Computed values

compound, space group, functional, unit cell volume [Å³], number of atoms in the cell, volume per atom [Å³]
ordered Mg₀.₅Hg₀.₅Se₀.₇₅S₀.₂₅, Pm, DFT-HSE06, 215.5, 8, 26.94